Compound  Space group  Method  Remark  Result
Ca5Si3  I4/mcm, #140  r2SCAN  -  magnetic moment per atom 0.00 μ_B/atom
Sr2CaInO  P4/mmm, #123  HSE12s  without LO-TO splitting  maximum zone-center phonon frequency (no LO-TO splitting) 337 cm⁻¹